crystal; space group; case; theory; remark; result
tetragonal Ba5Ge2Sn; I4/mcm; -; r²SCAN; -; "imaginary part of the dielectric constant due to interband transitions at 3 eV 10; imaginary part of the dielectric constant due to interband transitions at 5 eV 5.3"
PbSe2; I4/mcm; electrons; HSE06 + spin-orbit coupling; -; "thermopower at 900 K for a doping level of 1e+18 cm⁻³ -48 μV K⁻¹; thermopower at 900 K for a doping level of 1e+19 cm⁻³ -65 μV K⁻¹; thermopower at 900 K for a doping level of 1e+20 cm⁻³ -107 μV K⁻¹"
tetragonal FeNb2Pt9; P4/mmm; -; r²SCAN; -; maximum spin moment within an atomic sphere 3.46 μB
orthorhombic La2N4SrTi; Cmcm; -; r²SCAN; -; "average Sr Bader charge 1.51 e; average La Bader charge 1.84 e; average Ti Bader charge 1.88 e; average N Bader charge -1.76 e"
orthorhombic B4MoY; Pbam; hole transport; HSE06 + spin-orbit coupling; -; "thermopower at 300 K for a doping level of 1e+18 cm⁻³ 576 μV K⁻¹; thermopower at 300 K for a doping level of 1e+19 cm⁻³ 379 μV K⁻¹; thermopower at 300 K for a doping level of 1e+20 cm⁻³ 187 μV K⁻¹; thermopower at 300 K for a doping level of 1e+21 cm⁻³ 29 μV K⁻¹"
TaN(11-20) [P-62m] deposited on face-centered cubic Pt(100); -; -; r²SCAN+rVV10; -; shortest distance across the interface 2.00 angstrom
monoclinic BCu2S3; Cc; -; r²SCAN; -; "imaginary part of the dielectric constant due to interband transitions at 3 eV 0.16; imaginary part of the dielectric constant due to interband transitions at 5 eV 8.1"
monoclinic Br7Li2Mn2; C2/m; -; r²SCAN+U+rVV10 shifted to the HSE06 gap; -; "static refractive index n(0) 2.57; clamped-ion dielectric permittivity ε(∞) 6.63; real refractive index (589 nm) 1.30; static electronic birefringence 1.306; Δn at 589 nm 0.746; direct optical absorption onset E_onset at 1 μm⁻¹ 0.92 eV"
HfNbAs2Te2; Imm2; -; r²SCAN; -; DOS at the Fermi level (SOC included) 0.38 per eV per atom
CsCl-type LuMg; -; -; r²SCAN; -; "imaginary part of the dielectric constant due to interband transitions at 0.5 eV 17; imaginary part of the dielectric constant due to interband transitions at 0.75 eV 20; imaginary part of the dielectric constant due to interband transitions at 1 eV 15; imaginary part of the dielectric constant due to interband transitions at 1.25 eV 22; imaginary part of the dielectric constant due to interband transitions at 1.5 eV 25; imaginary part of the dielectric constant due to interband transitions at 2 eV 15"
Al–N glass (50 at.% Al and 50 at.% N); -; interstitial nitrogen (N_i), mean across sites; HSE06; "this method failed its lab check in oxides; a learned potential made the glass"; "U_eff (q = 0) 0.19 eV; U_eff (q = -1) 1.56 eV; U_eff (q = -2) -0.80 eV"
monoclinic CoNa2O6Pt2; C2/m; -; r²SCAN+U; -; "energy separation between the spin-up and spin-down valence band maxima 0.14 eV; CBM offset between the two spin channels 0.00 eV"